Calculations on tetragonal calcium titanium oxide (I4/mcm, no. 140) with SOGGA11 yield a volume of the conventional unit cell (20 atoms) of 231.7 Å³ and a volume per atom of 11.59 Å³.
Calculations on CaSb2 (P21/m) with HSE06 hybrid DFT (remark: doubtful: it relaxed to a cell whose proportions differ from the given one's by over 8%) yield a volume of the conventional unit cell of 175.5 Å³ and a number of formula units Z of 2.
Calculations on Ba3Si6O9N4 (P3) with r2SCAN meta-GGA yield a volume of the conventional unit cell (Z = 1) of 309.8 Å³ and a volume per atom of 14.08 Å³.
With r2SCAN meta-GGA, we obtain for Sr2RuPd3Ga4 (P-4m2) a volume of the conventional unit cell (Z = 1) of 196.6 Å³.
With r2SCAN meta-GGA, we obtain for Hf2NbZn2 (C2/m, no. 12) a volume of the conventional unit cell (10 atoms) of 179.9 Å³ and a volume per atom of 17.99 Å³.
Calculations on ScAl6GaP8 (P3m1, no. 156) with r2SCAN meta-GGA yield a volume of the conventional unit cell (16 atoms) of 337.8 Å³.
Calculations on BaLu2F8 (C2/c) with PBE0 yield a volume of the conventional unit cell (44 atoms) of 668.4 Å³.
With PET-OMat-S (machine-learned potential), we obtain for CsSnTe3 (P-1) a volume of the conventional unit cell (Z = 2) of 461.2 Å³.
Calculations on Ga5P3Sb2 (R3m, no. 160) with DFT-LDA yield a volume of the conventional unit cell (hexagonal axes) of 684.7 Å³ and a number of formula units Z of 3.
With MACE-MPA-0 (machine-learned potential), we obtain for Sc6Zn4CdSi (Cmmm, no. 65) a volume of the conventional unit cell (Z = 2) of 455.7 Å³.
With Stillinger-Weber (force field), we obtain for Hg2TeSe (P-4m2, no. 115) a volume of the conventional unit cell of 123.4 Å³ and a number of formula units Z of 1.
With DFT (PBEsol), we obtain for InScAl2O6 (Cm, no. 8) a volume of the conventional unit cell (20 atoms) of 199.6 Å³.
With PBE+D3(BJ), we obtain for InAlTe3 (P63/mmc, no. 194) a volume of the conventional unit cell of 310.6 Å³ and a number of atoms in the cell of 10.
Calculations on La3Ge2N3O4 (Immm) with PET-OMAD-S (machine-learned potential) yield a volume of the conventional unit cell (24 atoms) of 302.2 Å³.
With r2SCAN meta-GGA, we obtain for tetragonal silver tantalate a volume of the conventional unit cell of 121.9 Å³ and a number of atoms in the cell of 10.
Calculations on Pd (Fm-3m) with PET-OMAD-S (machine-learned potential) yield a volume of the conventional unit cell of 58.14 Å³, a number of atoms in the cell of 4 and a volume per atom of 14.54 Å³.
With PET-OMat-S (machine-learned potential), we obtain for Y5As4Te (Immm, no. 71) a volume of the conventional unit cell (Z = 2) of 513.2 Å³.
With DFT (PBEsol), we obtain for InSc3N4 (R3m) a volume of the conventional unit cell (hexagonal axes) of 348.9 Å³, a number of formula units Z of 3 and a volume per atom of 14.54 Å³.
Calculations on WRu3Ge4 (R3, no. 146) with r2SCAN+D3(BJ) yield a volume of the conventional unit cell (hexagonal axes) of 344.7 Å³, a number of formula units Z of 3 and a volume per atom of 14.36 Å³.
With PET-OMat-S (machine-learned potential), we obtain for LaPt5P (P4/mmm) a volume of the conventional unit cell of 123.0 Å³ and a number of formula units Z of 1.
With DFT-LDA, we obtain for NbC (P63/mmc) a volume of the conventional unit cell (Z = 2) of 43.48 Å³.
With PBEsol+D3(BJ), we obtain for Cs3NaS4 (Immm) a volume of the conventional unit cell of 509.1 Å³ and a number of formula units Z of 2.
Calculations on CaMgTi2O6 (P42mc) with r2SCAN meta-GGA yield a volume of the conventional unit cell of 422.0 Å³, a number of formula units Z of 4 and a volume per atom of 10.55 Å³.
Calculations on CdAs2 (cadmium diarsenide) (P21/c, no. 14) with r2SCAN+rVV10 yield a volume of the conventional unit cell of 649.0 Å³, a number of formula units Z of 8 and a volume per atom of 27.04 Å³.
With rVV10, we obtain for HPbOI (C2/m, no. 12) a volume of the conventional unit cell (16 atoms) of 356.3 Å³.
Calculations on spinel CdAl2S4 (Fd-3m) with r2SCAN meta-GGA yield a volume of the conventional unit cell of 1093 Å³ and a number of formula units Z of 8.
Calculations on PbZrO3 (lead zirconium oxide) (R-3, no. 148) with mBEEF yield a volume of the conventional unit cell (hexagonal axes, 30 atoms) of 547.0 Å³.
Calculations on Rb3NbSe3Te (R3m, no. 160) with vdW-DF3-opt2 yield a volume of the conventional unit cell (hexagonal axes) of 866.2 Å³ and a number of atoms in the cell of 24.
Calculations on Ni4Bi3Sb (Pmm2, no. 25) with r2SCAN meta-GGA yield a volume of the conventional unit cell (8 atoms) of 149.9 Å³.
With HSEsol, we obtain for InAlSb2 (P-4m2, no. 115) a volume of the conventional unit cell (4 atoms) of 124.7 Å³.
Calculations on RbKMnBr4 (P21/m, no. 11) with r2SCAN+U+rVV10 yield a volume of the conventional unit cell (14 atoms) of 483.1 Å³.
With DFT (PBEsol), we obtain for P9Se4S2 (P-1, no. 2) a volume of the conventional unit cell (15 atoms) of 309.3 Å³.